Computed values

AgNi4Se8 [F-43m] was studied in DFT (r2SCAN), where its main component V_zz of the EFG tensor at Ag equals 0.00 ×10²¹ V/m², its main component V_zz of the EFG tensor at Ni equals -0.26 ×10²¹ V/m², its asymmetry parameter η of the Ni EFG tensor equals 0.00, its Ni quadrupolar coupling magnitude equals 1.00 MHz and its highest-frequency Ni NQR line equals 0.501 MHz. ScNi2Zn10 [Cmcm] was studied in DFT (r2SCAN), where its main component V_zz of the EFG tensor at Sc equals 0.69 ×10²¹ V/m², its asymmetry parameter η of the Sc EFG tensor equals 0.23, its Sc quadrupolar coupling magnitude equals 3.68 MHz and its highest-frequency Sc NQR line equals 0.785 MHz. Ba2CoRhGa6 [R-3m] was studied in DFT (r2SCAN), where its main component V_zz of the EFG tensor at Ba equals -4.68 ×10²¹ V/m², its asymmetry parameter η of the Ba EFG tensor equals 0.00, its Ba quadrupolar coupling magnitude equals 26.7 MHz, its highest-frequency Ba NQR line equals 13.4 MHz, its main component V_zz of the EFG tensor at Co equals -2.32 ×10²¹ V/m² and its asymmetry parameter η of the Co EFG tensor equals 0.14. Within r2SCAN+rVV10, TlInSnBr4 [Cmcm] is found to have a main component V_zz of the EFG tensor at Tl of -14.8 ×10²¹ V/m², an asymmetry parameter η of the Tl EFG tensor of 0.00, a main component V_zz of the EFG tensor at In of -12.4 ×10²¹ V/m², an asymmetry parameter η of the In EFG tensor of 0.01, an In quadrupolar coupling magnitude of 231 MHz and a highest-frequency In NQR line of 38.4 MHz. Within r2SCAN+U, Ba2MoO6Y [P21/c, no. 14] is found to have a main component V_zz of the EFG tensor at Mo of 8.48 ×10²¹ V/m², an asymmetry parameter η of the Mo EFG tensor of 0.09, a Mo quadrupolar coupling magnitude of 4.51 MHz and a highest-frequency Mo NQR line of 1.35 MHz. Within r2SCAN+rVV10, Ga3ITe3 [Pnma, no. 62] is found to have a main component V_zz of the EFG tensor at I of 59.0 ×10²¹ V/m², an asymmetry parameter η of the I EFG tensor of 0.19, an I quadrupolar coupling magnitude of 982 MHz and a highest-frequency I NQR line of 293 MHz. Na4O8TlY3 [R-3m, no. 166] was studied in DFT (r2SCAN), where its main component V_zz of the EFG tensor at Tl equals 8.71 ×10²¹ V/m², its asymmetry parameter η of the Tl EFG tensor equals 0.00, its main component V_zz of the EFG tensor at Y equals 5.72 ×10²¹ V/m² and its asymmetry parameter η of the Y EFG tensor equals 0.52. Within DFT (r2SCAN), Ir9La2Sr [R-3m, no. 166] is found to have a main component V_zz of the EFG tensor at Sr of 8.08 ×10²¹ V/m², an asymmetry parameter η of the Sr EFG tensor of 0.00, a Sr quadrupolar coupling magnitude of 59.6 MHz, a highest-frequency Sr NQR line of 9.93 MHz and an asymmetry parameter η of the La EFG tensor of 0.00. Within DFT (r2SCAN), Fe3GaNb2 [P63/mmc, no. 194] is found to have a main component V_zz of the EFG tensor at Nb of -1.02 ×10²¹ V/m², an asymmetry parameter η of the Nb EFG tensor of 0.00, a Nb quadrupolar coupling magnitude of 7.90 MHz, a highest-frequency Nb NQR line of 1.32 MHz, a main component V_zz of the EFG tensor at Fe of -4.45 ×10²¹ V/m² and an asymmetry parameter η of the Fe EFG tensor of 0.33. H7ReSr3 [P63/mmc, no. 194] was studied in DFT (r2SCAN), where its main component V_zz of the EFG tensor at Re equals 4.22 ×10²¹ V/m², its asymmetry parameter η of the Re EFG tensor equals 0.00, its Re quadrupolar coupling magnitude equals 198 MHz and its highest-frequency Re NQR line equals 59.4 MHz. Al4MgNi5 [P4/mmm, no. 123] was studied in DFT (r2SCAN), where its main component V_zz of the EFG tensor at Mg equals -0.39 ×10²¹ V/m², its asymmetry parameter η of the Mg EFG tensor equals 0.00, its Mg quadrupolar coupling magnitude equals 1.87 MHz and its highest-frequency Mg NQR line equals 0.560 MHz. Rb3U3NpS8 [R-3m] was studied in r2SCAN+rVV10, where its main component V_zz of the EFG tensor at Rb equals -5.29 ×10²¹ V/m², its asymmetry parameter η of the Rb EFG tensor equals 0.61, its Rb quadrupolar coupling magnitude equals 17.1 MHz and its highest-frequency Rb NQR line equals 9.05 MHz. Cl4CuKPb [P21/m, no. 11] was studied in r2SCAN+rVV10, where its main component V_zz of the EFG tensor at K equals -1.07 ×10²¹ V/m², its asymmetry parameter η of the K EFG tensor equals 0.20, its K quadrupolar coupling magnitude equals 1.56 MHz, its highest-frequency K NQR line equals 0.786 MHz, its main component V_zz of the EFG tensor at Pb equals 16.6 ×10²¹ V/m² and its asymmetry parameter η of the Pb EFG tensor equals 0.39. Within r2SCAN+rVV10, Na3Ba3Bi2As [P-62m] is found to have a main component V_zz of the EFG tensor at As of 2.90 ×10²¹ V/m², an asymmetry parameter η of the As EFG tensor of 0.00, an As quadrupolar coupling magnitude of 21.8 MHz and a highest-frequency As NQR line of 10.9 MHz. Within DFT (r2SCAN), Sc4As3Te [P63/mmc] is found to have a main component V_zz of the EFG tensor at Te of 3.31 ×10²¹ V/m² and an asymmetry parameter η of the Te EFG tensor of 0.00. HfP2 [Pnma, no. 62] was studied in DFT (r2SCAN), where its main component V_zz of the EFG tensor at Hf equals -5.61 ×10²¹ V/m², its asymmetry parameter η of the Hf EFG tensor equals 0.69, its Hf quadrupolar coupling magnitude equals 457 MHz and its highest-frequency Hf NQR line equals 92.9 MHz. GaPt7 [Fm-3m, no. 225] was studied in DFT (r2SCAN), where its main component V_zz of the EFG tensor at Ga equals 0.00 ×10²¹ V/m². Rb2UNpSe6 [Fm-3m] was studied in r2SCAN+rVV10, where its main component V_zz of the EFG tensor at Rb equals 0.00 ×10²¹ V/m², its main component V_zz of the EFG tensor at U equals 0.00 ×10²¹ V/m², its main component V_zz of the EFG tensor at Np equals 0.00 ×10²¹ V/m², its main component V_zz of the EFG tensor at Se equals -2.33 ×10²¹ V/m² and its asymmetry parameter η of the Se EFG tensor equals 0.00. Within DFT (r2SCAN), Au7Sb [C2/m] is found to have a main component V_zz of the EFG tensor at Sb of -6.31 ×10²¹ V/m², an asymmetry parameter η of the Sb EFG tensor of 0.88, a Sb quadrupolar coupling magnitude of 82.8 MHz and a highest-frequency Sb NQR line of 22.3 MHz. UPTe [I4/mmm] was studied in DFT (r2SCAN), where its main component V_zz of the EFG tensor at P equals 11.8 ×10²¹ V/m², its asymmetry parameter η of the P EFG tensor equals 0.87, its main component V_zz of the EFG tensor at Te equals 1.42 ×10²¹ V/m² and its asymmetry parameter η of the Te EFG tensor equals 0.60. Within r2SCAN+rVV10, NiC2N2H4S4 [P21/c, no. 14] is found to have a main component V_zz of the EFG tensor at Ni of -17.7 ×10²¹ V/m², an asymmetry parameter η of the Ni EFG tensor of 0.09, a Ni quadrupolar coupling magnitude of 69.3 MHz and a highest-frequency Ni NQR line of 34.7 MHz. Within DFT (r2SCAN), As4Co6Mn [P-6m2, no. 187] is found to have a main component V_zz of the EFG tensor at Mn of -1.27 ×10²¹ V/m², an asymmetry parameter η of the Mn EFG tensor of 0.00, a Mn quadrupolar coupling magnitude of 10.2 MHz and a highest-frequency Mn NQR line of 3.05 MHz. AgF3 [Im-3, no. 204] was studied in DFT (r2SCAN), where its main component V_zz of the EFG tensor at Ag equals -0.39 ×10²¹ V/m², its asymmetry parameter η of the Ag EFG tensor equals 0.00, its main component V_zz of the EFG tensor at F equals 26.0 ×10²¹ V/m² and its asymmetry parameter η of the F EFG tensor equals 0.10. AgAuPd4 [Cmmm, no. 65] was studied in DFT (r2SCAN), where its main component V_zz of the EFG tensor at Ag equals -0.33 ×10²¹ V/m². Within r2SCAN+U, Tl4PuO5 [I4/m] is found to have a main component V_zz of the EFG tensor at Tl of 5.15 ×10²¹ V/m² and an asymmetry parameter η of the Tl EFG tensor of 0.31. F6K2Pu [Immm, no. 71] was studied in r2SCAN+U, where its main component V_zz of the EFG tensor at K equals -0.77 ×10²¹ V/m², its asymmetry parameter η of the K EFG tensor equals 0.24, its K quadrupolar coupling magnitude equals 1.13 MHz and its highest-frequency K NQR line equals 0.570 MHz. Within DFT (r2SCAN), La2O2Sn3Y4 [I4/mmm, no. 139] is found to have a main component V_zz of the EFG tensor at La of -2.99 ×10²¹ V/m², an asymmetry parameter η of the La EFG tensor of 0.00, a La quadrupolar coupling magnitude of 14.9 MHz, a highest-frequency La NQR line of 3.20 MHz, a main component V_zz of the EFG tensor at Y of -4.61 ×10²¹ V/m² and an asymmetry parameter η of the Y EFG tensor of 0.07. Ag2CdI4 [I-42m, no. 121] was studied in r2SCAN+rVV10, where its main component V_zz of the EFG tensor at Ag equals -0.80 ×10²¹ V/m², its asymmetry parameter η of the Ag EFG tensor equals 0.00, its main component V_zz of the EFG tensor at Cd equals 2.36 ×10²¹ V/m², its asymmetry parameter η of the Cd EFG tensor equals 0.00, its main component V_zz of the EFG tensor at I equals -21.8 ×10²¹ V/m² and its asymmetry parameter η of the I EFG tensor equals 0.98. AsS2SeSn4 [P2/m, no. 10] was studied in r2SCAN+rVV10, where its main component V_zz of the EFG tensor at As equals 2.41 ×10²¹ V/m², its asymmetry parameter η of the As EFG tensor equals 0.13, its As quadrupolar coupling magnitude equals 18.1 MHz, its highest-frequency As NQR line equals 9.08 MHz, its main component V_zz of the EFG tensor at Se equals 1.74 ×10²¹ V/m² and its asymmetry parameter η of the Se EFG tensor equals 0.63. Within r2SCAN+U, CaNiO8Sc4 [R3m, no. 160] is found to have a main component V_zz of the EFG tensor at Ca of 0.68 ×10²¹ V/m², an asymmetry parameter η of the Ca EFG tensor of 0.00, a Ca quadrupolar coupling magnitude of 0.670 MHz, a highest-frequency Ca NQR line of 0.143 MHz, a main component V_zz of the EFG tensor at Ni of 0.45 ×10²¹ V/m² and an asymmetry parameter η of the Ni EFG tensor of 0.00. Br2F4IrTl2 [C2/m, no. 12] was studied in r2SCAN+rVV10, where its main component V_zz of the EFG tensor at Tl equals 8.06 ×10²¹ V/m², its asymmetry parameter η of the Tl EFG tensor equals 0.78, its main component V_zz of the EFG tensor at Br equals 41.9 ×10²¹ V/m², its asymmetry parameter η of the Br EFG tensor equals 0.07, its Br quadrupolar coupling magnitude equals 313 MHz and its highest-frequency Br NQR line equals 157 MHz. KSc(C2O4)2·2H2O [P6222, no. 180] was studied in r2SCAN+rVV10, where its main component V_zz of the EFG tensor at K equals -0.39 ×10²¹ V/m², its asymmetry parameter η of the K EFG tensor equals 0.03, its K quadrupolar coupling magnitude equals 0.572 MHz, its highest-frequency K NQR line equals 0.286 MHz, its main component V_zz of the EFG tensor at Sc equals -2.99 ×10²¹ V/m² and its asymmetry parameter η of the Sc EFG tensor equals 0.15.